Computed values

Compound & Symmetry & System & Method & Surface formation energy [J/m²] \\
\hline
(110) Cd1 Te2 Zn1 surface & I-42d & - & r2SCAN+rVV10 & 0.4 \\
ScSbS3 & Pnma & (001) surface & r2SCAN meta-GGA & 0.1 \\
(210) O6 Sr1 Ta2 surface & P4/m & - & r2SCAN meta-GGA & 1.3 \\
Nb2WB2 & P4/mbm & (211) surface & r2SCAN meta-GGA & 3.4 \\